DFT results

| Crystal | Space group | Functional | Result |
|---|---|---|---|
| Sc2TiN2 | Immm | PET-OMat-S (machine-learned potential) | cell volume V 131.4 Å³; number of atoms in the cell 10 |
| ZrSnSe<sub>4</sub> | P-3m1, #164 | rev-vdW-DF2 | cell volume V (6 atoms) 154.7 Å³ |
| corundum-type V2O3 | R-3c | r²SCAN | cell volume V (hexagonal axes) 301.7 Å³; number of formula units Z 6 |
| Ag<sub>2</sub>SiTe<sub>3</sub> | Cm, #8 | GGA-PBEsol | cell volume V 353.6 Å³; number of formula units Z 2 |
| PtNi | R-3m, #166 | BEEF-vdW | cell volume V (hexagonal axes, 6 atoms) 82.83 Å³ |
| GdCu2In | Fm-3m | r²SCAN | cell volume V 292.0 Å³; number of formula units Z 4 |
| CuAl<sub>5</sub> | I4/mcm, #140 | r²SCAN+SOC | cell volume V 386.7 Å³; number of atoms in the cell 24 |
| Y<sub>3</sub>Ga | Cmmm, #65 | r²SCAN | cell volume V (8 atoms) 227.0 Å³ |
| SbAlF6 | R-3 | HISS | cell volume V (hexagonal axes) 362.5 Å³; number of atoms in the cell 24; volume per atom 15.11 Å³ |
| TiO<sub>2</sub>(N<sub>2</sub>O<sub>4</sub>) | P-1, #2 | r²SCAN+U+rVV10 | cell volume V 894.2 Å³; number of atoms in the cell 72; volume per atom 12.42 Å³ |
| HfZrTi<sub>2</sub>S<sub>8</sub> | Cmm2, #35 | GGA-PBE | cell volume V 516.5 Å³; number of formula units Z 2; volume per atom 21.52 Å³ |
| Bi<sub>6</sub>WO<sub>12</sub> | R-3, #148 | r²SCAN+D3(BJ) | cell volume V (hexagonal axes, Z = 3) 868.5 Å³ |
| Cd<sub>2</sub>HgZnSe<sub>4</sub> | Imm2, #44 | r²SCAN | cell volume V (32 atoms) 878.1 Å³; volume per atom 27.44 Å³ |
| Al<sub>4</sub>As<sub>3</sub>P | P-43m, #215 | r²SCAN | cell volume V (8 atoms) 178.7 Å³; volume per atom 22.33 Å³ |
| HfTi<sub>2</sub>O | Cmmm, #65 | r²SCAN | cell volume V (Z = 2) 116.0 Å³ |
| Nb<sub>2</sub>CoIr<sub>5</sub> | Amm2, #38 | r²SCAN | cell volume V 232.0 Å³; number of atoms in the cell 16 |
| HgZn<sub>3</sub>Se<sub>3</sub>Te | R3m, #160 | HSE | cell volume V (hexagonal axes) 625.6 Å³; number of atoms in the cell 24 |
| Sr2HfZrO6 | Pmm2 | MACE-MPA-0 (machine-learned potential) | cell volume V 145.7 Å³; number of atoms in the cell 10 |
| ScFe<sub>5</sub>Ga<sub>7</sub> | Imm2, #44 | r²SCAN | cell volume V 368.9 Å³; number of atoms in the cell 26 |
| ZnCo<sub>2</sub>HfO<sub>6</sub> | R3, #146 | r²SCAN+U | cell volume V (hexagonal axes) 300.6 Å³; number of formula units Z 3; volume per atom 10.02 Å³ |
| C15 NaPt<sub>2</sub> | Fd-3m, #227 | GGA-PBE | cell volume V 435.4 Å³; number of formula units Z 8; volume per atom 18.14 Å³ |
| GeBi<sub>2</sub>Te<sub>4</sub> | R-3m, #166 | r²SCAN+rVV10 | cell volume V (hexagonal axes, Z = 3) 684.2 Å³; volume per atom 32.58 Å³ |
| Nb<sub>3</sub>V<sub>2</sub>Cr | P2/m, #10 | r²SCAN | cell volume V 92.10 Å³; number of formula units Z 1; volume per atom 15.35 Å³ |
| RbCaSbCl<sub>6</sub> | P312, #149 | GGA-PBEsol | cell volume V (9 atoms) 300.9 Å³ |
| sofiite (Zn<sub>2</sub>(SeO<sub>3</sub>)Cl<sub>2</sub>) | - | r²SCAN+D4 | cell volume V (64 atoms) 1168 Å³ |
| Co<sub>2</sub>SiP | P2<sub>1</sub>/c, #14 | r²SCAN | cell volume V (Z = 4) 181.1 Å³; volume per atom 11.32 Å³ |
| Bi<sub>4</sub>CrSi<sub>5</sub>O<sub>18</sub> | Pm, #6 | HSE | cell volume V (Z = 1) 399.6 Å³; volume per atom 14.27 Å³ |
| Fr<sub>2</sub>NaSb | P6<sub>3</sub>/mmc, #194 | r²SCAN+rVV10 | cell volume V (Z = 2) 376.6 Å³ |
| Cd<sub>2</sub>BeS<sub>2</sub>Se | P3m1, #156 | PET-OMAD-S (machine-learned potential) | cell volume V (Z = 1) 132.4 Å³ |
| BaSrZr<sub>2</sub>O<sub>6</sub> | Imm2, #44 | MACE-MPA-0 (machine-learned potential) | cell volume V 298.4 Å³; number of formula units Z 2 |
| C<sub>22</sub>H<sub>15</sub>Cl<sub>2</sub>O<sub>6</sub>P | P1, #1 | rVV10 | cell volume V 513.0 Å³; number of formula units Z 1 |
| BaScAgS<sub>2</sub>Se | Cmcm, #63 | GGA-PBEsol | cell volume V (24 atoms) 551.2 Å³; volume per atom 22.97 Å³ |